Calculated properties

1. hexagonal intermetallic Sc$_5$Pb$_3$ [P6$_3$/mcm]: MACE-MPA-0 (machine-learned potential) unit cell volume 396.3 Å³, number of formula units Z 2
2. W2Mo [P-3m1]: PBEsol unit-cell volume (3 atoms) 46.82 Å³
3. orthorhombic Ag$_5$PS$_4$Cl$_2$ [Amm2]: r²SCAN cell volume 517.2 Å³, number of atoms in the cell 24, volume per atom 21.55 Å³
4. TaNbI6Br2 [C2]: PET-OMAD-S+D3(BJ) (machine-learned potential) unit cell volume (20 atoms) 600.9 Å³, volume per atom 30.05 Å³
5. monoclinic tantalum vanadium nitride TaV$_2$N [C2/m]: r2SCAN+SOC cell volume V (Z = 2) 98.61 Å³, volume per atom 12.33 Å³
6. monoclinic HgZr$_2$I$_2$Br$_2$ [C2/m]: r²SCAN cell volume V 467.6 Å³, number of atoms in the cell 14, volume per atom 33.40 Å³
7. tetragonal chromium molybdenum nitride CrMoN$_2$ [P4/mmm]: PET-OMat-S (machine-learned potential) unit-cell volume (4 atoms) 37.87 Å³, volume per atom 9.467 Å³
8. rhombohedral scandium chromium oxide Sc$_3$CrO$_6$ [R$\bar{3}$]: r²SCAN unit cell volume (hexagonal axes, 60 atoms) 680.4 Å³
9. hexagonal ZrHfCSe [P$\bar{6}$m2]: r²SCAN unit cell volume 129.4 Å³, number of atoms in the cell 8
10. Ruddlesden-Popper CoSr$_2$O$_4$: PBEsol unit cell volume 173.2 Å³, number of formula units Z 2
11. trigonal iron scandium fluoride Fe$_2$ScF$_9$ [P$\bar{3}$m1]: r2SCAN+U unit-cell volume (Z = 1) 180.0 Å³, volume per atom 15.00 Å³
12. SiB20P20 [I41md]: r²SCAN unit cell volume 1942 Å³, number of atoms in the cell 164, volume per atom 11.84 Å³
13. tetragonal intermetallic Na$_2$LiScBi$_2$ [P$\bar{4}$m2]: r2SCAN+rVV10 unit cell volume (Z = 1) 175.3 Å³
14. orthorhombic B$_4$N$_3$As [Amm2]: PBEsol unit cell volume 123.7 Å³, number of formula units Z 2, volume per atom 7.728 Å³
15. KNa2AsO4 [I-42m]: rMS-RPBEl unit cell volume 263.9 Å³, number of formula units Z 2, volume per atom 16.49 Å³
16. trigonal Al$_6$P$_5$N [P31m]: PBEsol cell volume (Z = 1) 219.7 Å³
17. TaMo3S4Se4 [P3m1]: r2SCAN+D3(BJ) unit cell volume (12 atoms) 234.2 Å³, volume per atom 19.52 Å³
18. hexagonal niobium mononitride [P6$_3$mc]: PET-OMat-S (machine-learned potential) unit-cell volume 53.75 Å³, number of atoms in the cell 4
19. trigonal potassium hexacyanoplatinate [P$\bar{3}$1m]: r2SCAN+rVV10 unit cell volume (Z = 1) 310.8 Å³
20. tetragonal Sr$_{16}$Ge$_{16}$O$_{47}$S [I4/mmm]: r2SCANh volume of the unit cell (160 atoms) 1774 Å³, volume per atom 11.09 Å³
21. KHf3Te6 [P-3m1]: r²SCAN unit-cell volume 318.3 Å³, number of atoms in the cell 10, volume per atom 31.83 Å³
22. monoclinic intermetallic Ir$_2$Al$_9$ [P2$_1$/c]: PBE volume of the unit cell (Z = 2) 361.3 Å³, volume per atom 16.42 Å³
23. YAlO3 [Pnma]: PBEsol volume of the conventional unit cell 203.3 Å³, number of formula units Z 4
24. tetragonal intermetallic Co$_4$Ni$_4$Cu [I4/mmm]: r²SCAN unit cell volume (Z = 2) 193.3 Å³